Formula	Space group	Method	E_hull [meV atom⁻¹]	Cohesive energy (E_coh) [eV atom⁻¹]	DOS(EF) [per eV per atom]	γ_bare [mJ/(mol K²)]	Calculated density [g/cm^3]	SOC-corrected formation energy [eV atom⁻¹]
La3RuPt	Pnma, orthorhombic	DFT (r2SCAN)	11	5.44	0.69	8.15	8.80	-0.676